Computed values

formula & symmetry & case & method & remark & result \\
\hline
orthorhombic zinc silicon nitride & - & - & r2SCAN & - & temperature coefficient of the conduction band edge at 300 K (fixed lattice) -0.18 meV/K; zero-point renormalization of the conduction band minimum at fixed lattice parameters -139 meV; CB edge energy shift ΔE$_{c}$ at 300 K excluding lattice expansion -166 meV \\
tetragonal Mo1 Pt1 Ta2 & P4/mmm, tetragonal & - & PBEsol+DMFT & - & maximum long-time d-shell magnetic moment in the paramagnetic phase 0.044 Bohr magnetons; maximum equal-time d-shell moment 1.666 Bohr magnetons; ratio of the quasiparticle effective mass to the band mass 1.011 \\
tetragonal Ba2 F2 Mn2 O1 Se2 & I4/mmm, tetragonal & - & r2SCAN & - & current spin polarization along the optimal direction 0.00 %; largest altermagnetic band splitting 0.00 eV; average altermagnetic spin splitting 0.000 eV; energy gain of the most stable altermagnetic configuration over the lowest non-altermagnetic one -0.3 meV per magnetic atom \\
orthorhombic Au1 In1 S2 & Pmn2$_{1}$, orthorhombic & - & r2SCAN & - & volume per atom 25.3 A^3/atom \\
tetragonal Pt9 Sc1 Zr2 & P4/mmm, tetragonal & - & r2SCAN & - & interband contribution to ε$_{2}$ at 0.5 eV 9.3; interband contribution to ε$_{2}$ at 0.75 eV 18; interband contribution to ε$_{2}$ at 1 eV 13; interband contribution to ε$_{2}$ at 1.25 eV 16; interband contribution to ε$_{2}$ at 1.5 eV 23; interband contribution to ε$_{2}$ at 2 eV 33 \\
SrCa2Zn4 & Immm & (011) surface, ending in Sr over Zn & r2SCAN & - & electron work function 2.64 eV \\
MnGe2 & I4/mcm & (100) surface, 11.7 Å film & MACE-MPA-0 (machine-learned potential) & - & surface formation energy 1.10 J m-2 \\
SrCd3Br8 & R-3m & - & r²SCAN+rVV10 & - & DOS effective mass m$_{d}$* of the conduction band 0.32 m_0; conduction band effective density of states N$_{c}$ at 300 K 4.6e+18 per cm³; energy of the next conduction band above the lowest one 0.57 eV; effective hole mass 2.3 m_0; hole DOS mass m$_{dh}$ 14 m_0; effective density of states in the valence band at 300 K 1.3e+21 per cm³ \\
monoclinic Ag1 Au1 S1 & P2$_{1}$/m, monoclinic & - & HSE06 + SOC & - & undoped Seebeck coefficient along the best-conducting direction at 600 K -269 uV/K; undoped Seebeck coefficient along the best-conducting direction at 900 K -214 uV/K; Seebeck coeff. (intrinsic, 2nd most conductive direction, 600 K) -333 uV/K; Seebeck coeff. (intrinsic, 2nd most conductive direction, 900 K) -222 uV/K; 600 K undoped thermopower along the axis of third-highest σ 230 uV/K; 900 K undoped thermopower along the axis of third-highest σ 182 uV/K \\
tetragonal Cu1 P2 Sm1 & I4/mmm, tetragonal & - & HSE06 & - & intrinsic carrier density at 300 K 2.3e+21 per cm³; intrinsic carrier density at 600 K 2.3e+21 per cm³; intrinsic carrier density at 900 K 2.4e+21 per cm³ \\
Ca2Fe3O8 & P-1 & - & r²SCAN+U & - & Pugh's ductility index (B/G) 2.59; speed of sound (longitudinal) 6.56 km/s; transverse speed of sound 3.31 km/s; average sound speed v$_{avg}$ 3.71 km/s; Debye temperature θ$_{D}$ 482 K; minimum lattice thermal conductivity 1.4 W/(m·K) \\
cubic Co4 Nd3 Sn13 & Pm$\bar{3}$n, cubic & - & r2SCAN & - & Nd 5d projected DOS at the Fermi level (states/eV per Nd atom) 0.40; Co 3d projected DOS at the Fermi level (states/eV per Co atom) 0.47; Sn 5s projected DOS at the Fermi level (states/eV per Sn atom) 0.041; Sn 5p projected DOS at the Fermi level (states/eV per Sn atom) 0.24 \\
K2CrHf2S6 & C2/m & - & r2SCAN & - & formation energy from the elements -1.63 eV/atom \\
tetragonal Al4 Ca2 Cu3 Ga1 & P$\bar{4}$m2, tetragonal & - & r2SCAN & - & real part of the dielectric function at 633 nm -7.3; imaginary dielectric function ε$_{2}$(633 nm) 14 \\
orthorhombic Ag2 B1 F1 O2 & Cmcm, orthorhombic & - & r2SCAN & has imaginary modes & static k value 7.5 \\
cubic Ga3 Ru1 Tb1 & Pm$\bar{3}$m, cubic & - & r2SCAN & - & density of states within about 0.4 eV of the Fermi energy 0.459 states/eV per atom; spin polarisation in the vicinity of the Fermi level -22.39 %; highest spin magnetic moment among all atomic sites 5.868 Bohr magnetons \\
triclinic P10 Si7 Sr1 & P1, triclinic & - & r2SCAN & - & modulus of rigidity 36.3 GPa; Young modulus 90.2 GPa; transverse contraction ratio 0.24; mass density 2.69 g/cm³; bulk modulus B 58.1 GPa; universal anisotropy factor A$_{U}$ 1.0 \\
tetragonal In4 Rb1 & I4/mmm, tetragonal & (101) surface & r2SCAN & - & surface formation energy 0.46 J m-2 \\
orthorhombic Ag3 Au2 & Immm, orthorhombic & - & PBEsol & - & formation energy from the elements -0.05 eV/atom \\
tetragonal Ce1 O7 Sr2 Ti2 & I4/mmm, tetragonal & - & r²SCAN+U & - & N(E$_{F}$) 0.21 per eV per atom \\
Pd6SnBi & P4/mmm & - & r2SCAN & - & bare conduction-electron plasma energy E$_{p}$ 3.57 eV; minimum unscreened plasma energy over polarizations 3.46 eV; energy of the lowest plasmon mode 20.61 eV; plasmonic FOM (−Re ε/Im ε) at 633 nm 0.24; fraction of incident sunlight absorbed by an opaque specimen 37 %; fraction of daylight transmitted by a 10-nm-thick film 15 % \\
triclinic Cl7 Co1 Fe1 Ho1 & P$\bar{1}$, triclinic & - & r²SCAN+U+rVV10 & - & volume per atom 22.8 A^3/atom \\
trigonal Al2 C1 S1 & P$\bar{3}$m1, trigonal & carriers: holes & PBEsol, with the gap widened to HSE06's & - & electronic part of the relative permittivity after widening the bandgap to that of HSE06 5.1; static relative permittivity ε$_{r}$ with the bandgap opened to match HSE06 7.8 \\
Cd5STe4 & Cm & (010) surface, 6.8 Å film & N12 & - & surface electron affinity χ 3.56 eV \\
rhombohedral Pb1 Sn1 Te2 & R3m, rhombohedral & tin vacancy (VSn), in the growth that favours it most & r²SCAN+rVV10 with HSE06 band edges & - & defect formation energy with E$_{F}$ halfway between the VBM and CBM -0.32 eV \\
monoclinic Cl6 H2 Te1 & C2/c, monoclinic & - & r²SCAN+rVV10 & - & E above hull 21 meV per atom; energy of cohesion 2.38 eV/atom; mass density 2.59 g/cm³; DFT+SOC formation energy -0.700 eV/atom \\
trigonal Ba1 O6 Pu1 Sc1 & P$\bar{3}$1c, trigonal & - & r2SCAN & - & C11 165 GPa; C12 94.3 GPa; C13 49.7 GPa; C33 84.4 GPa; C44 33.3 GPa; C15 14.0 GPa \\
Ti2CuAl & P4/mmm & - & r2SCAN & - & electric field gradient V$_{zz}$ at Ti 1.78 ×10²¹ V/m²; electric field gradient asymmetry η at the titanium nucleus 0.09; magnitude of e²qQ/h at the Ti site 10.7 MHz; highest nuclear quadrupole resonance frequency of titanium 2.28 MHz; electric field gradient V$_{zz}$ at Cu -3.74 ×10²¹ V/m²; electric field gradient asymmetry η at the copper nucleus 0.10 \\
monoclinic Mn1 S4 Zr1 & P2/m, monoclinic & - & r²SCAN+rVV10 & - & C46 -4.1 GPa \\
monoclinic Fr1 K1 Te5 & Cm, monoclinic & - & r²SCAN+rVV10 & - & valence-band separation E$_{v1}$ − E$_{v2}$ 0.77 eV \\
tetragonal Ag1 In1 Ti1 Zr1 & P4mm, tetragonal & - & HSE06 & - & density of states within about 0.2 eV of the Fermi energy 0.756 states/eV per atom; average Fermi velocity 3.246 10⁵ m/s \\
monoclinic Ce1 O6 Pt1 Sr2 & P2$_{1}$/c, monoclinic & - & r2SCAN & - & hole effective mass at 3° from the normal to the ab plane 2.2 m_0; hole eff. mass (b direction) 2.7 m_0; effective hole mass along a direction 3° from the a axis 2.9 m_0 \\